Calculated properties

1. RaLa2ZnTe5 (I4/mcm), temperature: 900, bands: hse06, carriers: electrons, doping: 19: strained cells' levels (r2SCAN, without spin-orbit coupling) conduction-band deformation potential 2.0 eV
2. Tl2InGaTe4 (I-42m), temperature: 600, bands: hse06, carriers: electrons, doping: 19: strained cells' levels (r2SCAN, without spin-orbit coupling) conduction-band deformation potential 1.3 eV
3. LiGe3SbTe5 (R3m): strained cells' levels (r2SCAN, without spin-orbit coupling) conduction-band deformation potential 3.3 eV
4. monoclinic Ga2S3: strained cells' levels (r2SCAN, without spin-orbit coupling) conduction-band deformation potential 4.8 eV